First-principles data

1. K₂SnB₂O₆ (R3̄m): HSE06, on the structure from r2SCAN, of the electrons alone, at long wavelengths HSE06 birefringence 0.116, refractive index from the HSE06 hybrid functional 1.655
2. SrClO₅I (Cm): HSE06, on the structure from r2SCAN, of the electrons alone, at long wavelengths HSE06 birefringence 0.123, refractive index from the HSE06 hybrid functional 1.668